Computed values

| compound | space group | system | method | remark | formation energy (charge -2, Fermi level at VBM) [eV] |
|---|---|---|---|---|---|
| Bi3In5S12 | C2/m | interstitial S, in the growth that favours it most | r²SCAN with HSE06 band edges | further charges may be stable | 5.36 |